Q: What does r²SCAN give for tetragonal ordered Ba0.5Ca0.5Te2 (space group I422)?
A: The formation energy is -1.28 eV/atom.